Calculated properties

* hexagonal Ca3Ir(CN)3 (P63/m): r²SCAN mean longitudinal polar phonon 45 meV
* rhombohedral NdCuO2 (R-3m): r²SCAN mean longitudinal polar phonon 46 meV
* tetragonal Li2CaGeO4 (lithium calcium germanate) (I-42m): r²SCAN mean longitudinal polar phonon 69 meV
* Cu2BeSiTe4 (I-42m): r²SCAN+rVV10 and r²SCAN mean longitudinal polar phonon 42 meV
* BaY2S4 (Cmcm): r²SCAN+rVV10 and r²SCAN mean longitudinal polar phonon 35 meV
* Sr2ScAlSe5 (Cmc21): r²SCAN+rVV10 and r²SCAN mean longitudinal polar phonon 25 meV
* rhombohedral MgHfN2 (R-3m): r²SCAN mean longitudinal polar phonon 79 meV
* half-Heusler ZrPtSn: r²SCAN mean longitudinal polar phonon 25 meV
* orthorhombic NaAs (P212121): r²SCAN mean longitudinal polar phonon 17 meV